DFT results

Q: What does HSE06+D3 give for Te2As2S (R-3m)?
A: The volume of the conventional unit cell (hexagonal axes, 15 atoms) is 375.0 Å³.

Q: What does DFT-PBEsol give for AlCo2Ta (Fm-3m)?
A: The volume of the conventional unit cell (Z = 4) is 204.2 Å³.

Q: What does DFT (r2SCAN) give for MgPb5Se3S3 (P4/mmm)?
A: The volume of the conventional unit cell (12 atoms) is 323.8 Å³.

Task: estimate the DFT (r2SCAN) result for RuRe5B2 (Cm).
Answer: volume of the conventional unit cell 195.8 Å³ and number of atoms in the cell 16

Q: What does DFT-PBEsol give for Ga2Ba2O5 (C2/m)?
A: The volume of the conventional unit cell is 266.3 Å³ and the number of atoms in the cell is 18.

Task: estimate the DFT (r2SCAN) result for LaBeSi2 (P-3m1).
Answer: volume of the conventional unit cell (8 atoms) 157.0 Å³

Q: What does r²SCAN+rVV10 give for KRhTe2 (R-3m)?
A: The volume of the conventional unit cell (hexagonal axes, Z = 3) is 331.4 Å³.

Q: What does DFT (r2SCAN) give for Ni6Ce3Si2 (Im-3m)?
A: The volume of the conventional unit cell is 674.5 Å³ and the number of formula units Z is 4.